[DFT-r2SCAN] Bi8 Gd4 Ni3 in #115 (remark: with spin-orbit coupling): E_hull (compound itself excluded from the hull) = 55 meV atom⁻¹
[DFT-r2SCAN] Bi1 F1 O1 in #109: E_hull (compound itself excluded from the hull) = 226 meV atom⁻¹
[DFT-r2SCAN] Au1 Se2 Sn3 in #139 (remark: with spin-orbit coupling): E_hull (compound itself excluded from the hull) = 54 meV atom⁻¹
[DFT-r2SCAN] Fr2HgO2 in I4/mmm: E_hull (compound itself excluded from the hull) = -248 meV atom⁻¹
[DFT-r2SCAN] Al1 Bi4 Cs4 Ga1 in #11: E_hull (compound itself excluded from the hull) = 2 meV atom⁻¹
[DFT-r2SCAN] Os1 Si1 in #221: E_hull (compound itself excluded from the hull) = 27 meV atom⁻¹, DOS at EF = 0.13 per eV per atom
[DFT-r2SCAN] Gd8Sc8W7TeO48 in P1: E_hull (compound itself excluded from the hull) = 22 meV atom⁻¹
[r2SCAN+rVV10] Cl2 Cs2 I2 Mg1 in #139: E_hull (compound itself excluded from the hull) = 20 meV atom⁻¹
[DFT-r2SCAN] Ac2Po3S2 in Cmcm (remark: with spin-orbit coupling): E_hull (compound itself excluded from the hull) = 78 meV atom⁻¹
[r2SCAN+U] Nb1 Ni1 O5 Y1 in #2: E_hull (compound itself excluded from the hull) = 67 meV atom⁻¹
[DFT-r2SCAN] Ba1 Ge2 Pt5 in #71 (remark: with spin-orbit coupling): E_hull (compound itself excluded from the hull) = 33 meV atom⁻¹